DFT results

Calculations on Cu4La3Zn4 (space group Immm) with r2SCAN yield an Im ε_inter at ħω = 3 eV of 9.5 and an Im ε_inter at ħω = 5 eV of 5.6.

Calculations on In4Sn3Bi2 (space group C2/m) with r2SCAN+rVV10 yield an Im ε_inter at ħω = 3 eV of 9.6 and an Im ε_inter at ħω = 5 eV of 2.6.

With r2SCAN+rVV10, we obtain for ordered PtTe1.5Se0.5 (space group C2/m) an Im ε_inter at ħω = 3 eV of 12 and an Im ε_inter at ħω = 5 eV of 6.8.

With r2SCAN, we obtain for YRh2B (space group Cmcm) an Im ε_inter at ħω = 3 eV of 15 and an Im ε_inter at ħω = 5 eV of 7.9.

Calculations on Cr2MoRh5 (space group I4/mmm) with r2SCAN yield an Im ε_inter at ħω = 0.5 eV of 114, an Im ε_inter at ħω = 0.75 eV of 88, an Im ε_inter at ħω = 1 eV of 78, an Im ε_inter at ħω = 1.25 eV of 61, an Im ε_inter at ħω = 1.5 eV of 47 and an Im ε_inter at ħω = 2 eV of 34.

Calculations on AgRh4Sb3Sr2 (space group P-4m2) with r2SCAN yield an Im ε_inter at ħω = 3 eV of 8.8 and an Im ε_inter at ħω = 5 eV of 5.3.

With r2SCAN, we obtain for Rh5Ti6V (space group Immm) an Im ε_inter at ħω = 3 eV of 16 and an Im ε_inter at ħω = 5 eV of 12.

Calculations on Zr3P (space group Pnma) with r2SCAN yield an Im ε_inter at ħω = 3 eV of 15 and an Im ε_inter at ħω = 5 eV of 9.0.